Simulation summary

Q: What does PBEsol, at 300 K with vibrations give for YbCdSn in P-62m?
A: The volume at 300 K with vibrations by PBEsol is 25.18 Å³ per atom.

Q: What does r²SCAN give for triclinic Y2Te5O13 in P-1?
A: The electronic permittivity is 4.28.

Task: estimate the r2SCAN+rVV10 result for tetragonal USbAs in P4/nmm.
Answer: net moment 0.00 μB per atom

Task: estimate the HSE06 result for monoclinic Hg3Cs2I6Br2 in Cm.
Answer: computed least direct gap 2.84 eV

Task: estimate the r2SCAN+rVV10 result for K2Na2BaSb2 in P-6m2.
Answer: net moment 0.00 μB per atom

Task: estimate the PBE result for D022 vanadium trialuminide in I4/mmm.
Answer: volume 14.8 Å³ per atom

Task: estimate the r²SCAN result for cubic In2Au in Fm-3m (-3% equibiaxial strain in (001)).
Answer: resistivity at 300 K 6.9 μΩ cm
Experiment gives unstrained In2Au (Fm-3m) a resistivity of 6.3 μΩ cm (273 K).

Task: estimate the PBEsol result for trigonal Cd2SrP2 in P-3m1.
Answer: lowest optical phonon at the zone centre (negative if imaginary) 71.95 cm⁻¹, mean lattice thermal conductivity at 300 K 4.121 W/(m K), lattice thermal conductivity across the c axis at 300 K 4.582 W/(m K), lattice thermal conductivity along the c axis at 300 K 3.199 W/(m K) and mean lattice thermal conductivity at 300 K with a single isotope of each element 4.225 W/(m K)

Q: What does G₀W₀@r2SCAN give for hexagonal RhSeCl in P63mc?
A: The least direct gap by G0W0 from r2SCAN is 2.34 eV and the excess of the least direct gap over the band gap by G0W0 from r2SCAN is 0.10 eV.

Q: What does r²SCAN give for monoclinic Pd2KH2 in C2/m?
A: The volume is 16.1 Å³ per atom.

Q: What does r2SCAN+U fit to orders give for K2MnCl6 in Fm-3m?
A: The magnon bandwidth by the fit to orders is 3 meV, the Curie-Weiss temperature by the fit to orders is -22 K, the magnon speed by the fit to orders is 1.9 km/s and the mean-field Néel temperature by the fit to orders is 7 K.
Measurements on it find a Curie-Weiss temperature of -30 K (K2PtCl6 type, powder, fit 63 to 295 K, magnetic susceptibility).

Task: estimate the r²SCAN result for Hf2NbCN2 in P3m1.
Answer: elastic constant C33 469.2 GPa, elastic constant C44 205.3 GPa, Poisson's ratio (Hill average) 0.227, longitudinal speed of sound in a polycrystal 6.633 km/s, transverse speed of sound in a polycrystal 3.941 km/s and elastic Debye temperature 574.1 K

Q: What does HSE06 give for orthorhombic AgCsCl2?
A: The computed least direct gap is 4.17 eV.

Task: estimate the PBEsol, quasi-harmonic to first order result for Ba2Pd4GaSn in Pmm2.
Answer: mean linear thermal expansion at 300 K by PBEsol 12.6 10⁻⁶/K, mean linear thermal expansion from 300 to 1000 K by PBEsol 12.9 10⁻⁶/K, mean Grüneisen parameter at 300 K by PBEsol 1.19 and thermal pressure coefficient at 300 K by PBEsol 2.02 MPa/K

Task: estimate the r2SCAN+rVV10 result for monoclinic LuCI in P21/c.
Answer: computed band gap 0.00 eV

Q: What does r²SCAN give for tetragonal CuLaCaO4 in I4mm?
A: The net moment is 0.00 μB per atom.